Calculated properties

## intermetallic Fe$_{2}$CoAl$_{2}$Ga$_{2}$ in Fmmm, biaxially strained by -1.5% in the (001) plane
HSE06 hybrid DFT results
computed band gap: 0.0 eV